orthorhombic PdSe$_{2}$ [Pbca, no. 61], absolute temperature 300 K by r2SCAN+rVV10 -> frequency at which the normalised accumulated lattice thermal conductivity reaches 50% 45 1/cm, frequency at which the normalised accumulated lattice thermal conductivity reaches 90% 157 1/cm
La$_{2}$GeS [I4$_{1}$/amd, no. 141] by r²SCAN -> theoretical density 5.59 g cm⁻³, signed distance to the hull of all other phases (positive above) -11 meV atom⁻¹, cohesion energy 5.42 eV atom⁻¹, DOS at E$_{F}$ 0.19 per eV per atom
LaVF6 [Fm-3m] by r2SCAN+U -> m$_{e}$* 8.30 mₑ
ScP$_{5}$ [P2$_{1}$/m, no. 11] by r2SCAN + SOC -> spin-orbit-induced spin splitting in the valence band 0.00 meV, k-linear spin-splitting coefficient of the valence band 0.00 eV Å, conduction-electron spin splitting 0.00 meV, conduction band spin splitting parameter α$_{c}$ 0.00 eV Å